First-principles data

Compound & Symmetry & Method & Result \\
\hline
α-stannous oxide & - & r²SCAN+rVV10 & unit-cell volume 68.63 Å³; number of formula units Z 2 \\
Sn$_{4}$S$_{3}$Te & #38 & SevenNet-0 (machine-learned potential) & unit-cell volume 447.9 Å³; number of formula units Z 2 \\
Ca$_{2}$TeF$_{2}$ & #139 & PET-MAD-S 1.6 (machine-learned potential) & unit-cell volume 196.2 Å³; number of formula units Z 2 \\
MgAg$_{2}$SnSe$_{4}$ & #111 & r²SCAN+D3(BJ)-ATM & unit-cell volume 216.1 Å³; number of atoms in the cell 8 \\
HfTiAl$_{6}$ & #187 & MS1 & unit-cell volume (8 atoms) 131.7 Å³; volume per atom 16.47 Å³ \\
SrZr(PO$_{4}$)$_{2}$ & #2 & r²SCAN & unit-cell volume (24 atoms) 313.4 Å³ \\
LuZr$_{2}$TaPbC$_{3}$ & #187 & r²SCAN & unit-cell volume 248.2 Å³; number of atoms in the cell 16 \\
AgGaSeTe & #24 & WC & unit-cell volume 441.4 Å³; number of atoms in the cell 16 \\